PbMgSe2 in Pmn21, #31 by r2SCAN+rVV10 -> wavenumber of the softest optical phonon 42 cm^-1, ω_max(Γ) with LO–TO splitting 286 cm^-1, total width of the hyperbolic bands 219 cm^-1
Ba(N3)Cl in P21/m, #11 by r2SCAN+rVV10 -> wavenumber of the softest optical phonon 64 cm^-1, ω_max(Γ) with LO–TO splitting 2210 cm^-1, total width of the hyperbolic bands 171 cm^-1, ω_min of the polar optical modes 120 cm^-1
RbKSe3 in Cmc21 by r2SCAN+rVV10 -> wavenumber of the softest optical phonon 48 cm^-1, ω_max(Γ) with LO–TO splitting 255 cm^-1, total width of the hyperbolic bands 67 cm^-1
KSbTe2 in R-3m, #166 by r2SCAN+rVV10 -> wavenumber of the softest optical phonon 64 cm^-1, ω_max(Γ) with LO–TO splitting 170 cm^-1
montroydite (HgO) in Pnma by r2SCAN+D4 -> wavenumber of the softest optical phonon 36 cm^-1, ω_max(Γ) with LO–TO splitting 670 cm^-1, total width of the hyperbolic bands 262 cm^-1, ω_min of the polar optical modes 62 cm^-1
GdReMnH7 in R3m, #160 by r2SCAN -> wavenumber of the softest optical phonon -262 cm^-1, maximum zone-center phonon frequency without the nonanalytic correction 1850 cm^-1
dilithium cyanamide (Li2CN2) in I4/mmm, #139 by r2SCAN+rVV10 -> wavenumber of the softest optical phonon 290 cm^-1, ω_max(Γ) with LO–TO splitting 2217 cm^-1, total width of the hyperbolic bands 292 cm^-1
divanadium pentoxide (V2O5) in Pbcm, #57 by r2SCAN+rVV10 -> wavenumber of the softest optical phonon 48 cm^-1, ω_max(Γ) with LO–TO splitting 1006 cm^-1
PbY2Br4Cl4 in C2/m, #12 by r2SCAN+rVV10 -> wavenumber of the softest optical phonon 26 cm^-1, ω_max(Γ) with LO–TO splitting 285 cm^-1, total width of the hyperbolic bands 138 cm^-1, ω_min of the polar optical modes 63 cm^-1